Crystal  Space group  Functional  Remark  Result
cadmium zinc telluride Cd₄ZnTe₅  Imm2  bond-order (force field)  -  volume of the unit cell (20 atoms) 652.1 Å³
Ruddlesden-Popper strontium orthostannate  I4/mmm  PBEsol  -  unit cell volume 207.3 Å³; number of atoms in the cell 14
platinum silicide PtSi₂  C2/m  r2SCAN  -  volume of the conventional unit cell 188.0 Å³; number of atoms in the cell 12
Tl2InBr4Cl  I4mm  PET-OMat-S (machine-learned potential)  doubtful: it relaxed to a cell whose proportions differ from the given one's by over 8%  cell volume (16 atoms) 673.6 Å³
La12Ni6Zn  Im-3  r2SCAN  -  unit cell volume 1048 Å³; number of atoms in the cell 38
Pt3 S2 Se2 Te2  Cm  PBEsol  -  volume of the unit cell (18 atoms) 370.3 Å³
CuCr2O4  I41/amd  r2SCAN+U  -  cell volume V (Z = 4) 284.5 Å³
KBiO3  R-3c  PET-OMat-S (machine-learned potential)  -  cell volume V (hexagonal axes, 30 atoms) 466.0 Å³